Computed values

Crystal & Symmetry & experimental value & Method & Remark & Result \\
\hline
Bi2Te3 & R3m & Bi2Te3 (R-3m): cohesive energy 2.34 eV per atom (heats of formation), density 7.8587 g/cm³ (slightly Bi-rich), formation enthalpy -78.24 kJ/mol (298 K) & r2SCAN+rVV10 & - & E above hull 10 meV/atom; E_coh 2.78 eV/atom; volumetric mass density 7.50 g cm⁻³; ΔHf (incl. SOC) -0.180 eV/atom \\
CaPtGeO6 & No. 163 & - & r²SCAN & - & E above hull 99 meV/atom; E_coh 4.72 eV/atom; volumetric mass density 6.00 g cm⁻³; ΔHf (incl. SOC) -1.543 eV/atom \\
GdBiO4 & No. 14 & - & r²SCAN & - & E above hull 0.0 meV/atom; E_coh 5.10 eV/atom; volumetric mass density 8.64 g cm⁻³; ΔHf (incl. SOC) -2.079 eV/atom \\
SrCaMnTiO6 & P4mm & - & r2SCAN+U & - & E above hull 42 meV/atom; volumetric mass density 4.84 g cm⁻³ \\
K2LiPu3O12 & No. 166 & - & r²SCAN & - & E above hull 77 meV/atom; E_coh 4.95 eV/atom; volumetric mass density 5.65 g cm⁻³; ΔHf (incl. SOC) -2.424 eV/atom \\
Rb2Cd2Si2O7 & No. 162 & - & r²SCAN & - & E above hull 21 meV/atom; E_coh 4.78 eV/atom; volumetric mass density 5.34 g cm⁻³ \\
CuGaAlO4 & No. 91 & - & r2SCAN+U & - & E above hull 10 meV/atom; volumetric mass density 5.46 g cm⁻³ \\
La2MgMnO6 & No. 12 & - & r2SCAN+U & - & E above hull 0.0 meV/atom; volumetric mass density 6.45 g cm⁻³ \\
C8H17BrN2 & No. 4 & - & r2SCAN+rVV10 & - & E above hull 142 meV/atom; E_coh 4.17 eV/atom; volumetric mass density 1.58 g cm⁻³ \\
LaTmO3 & No. 62 & - & r²SCAN & 4f levels left out & E above hull 0.0 meV/atom; volumetric mass density 8.03 g cm⁻³ \\
LiGaOS & Pmc21 & - & r²SCAN & - & E above hull 39 meV/atom; E_coh 4.22 eV/atom; volumetric mass density 3.34 g cm⁻³ \\
K4Er(P3O9)2Cl·3H2O & No. 176 & - & r²SCAN & 4f levels left out & E above hull 23 meV/atom; volumetric mass density 2.88 g cm⁻³ \\
Hf3Pd3Sb4 & I-43d & - & r²SCAN & - & E above hull 91 meV/atom; E_coh 4.79 eV/atom; volumetric mass density 10.82 g cm⁻³; ΔHf (incl. SOC) -0.623 eV/atom \\
C3H7Br2NO2Pb & No. 14 & - & r2SCAN+rVV10 & - & E above hull 86 meV/atom; E_coh 4.14 eV/atom; volumetric mass density 3.77 g cm⁻³; ΔHf (incl. SOC) -0.619 eV/atom \\
K3Ce3UTe8 & No. 166 & - & r2SCAN+rVV10 & - & E above hull 37 meV/atom; E_coh 4.29 eV/atom; volumetric mass density 5.02 g cm⁻³ \\
(H3O)2SnF6·2H2O & No. 14 & - & r2SCAN+rVV10 & - & E above hull 0.0 meV/atom; E_coh 3.69 eV/atom; volumetric mass density 2.43 g cm⁻³; ΔHf (incl. SOC) -1.618 eV/atom \\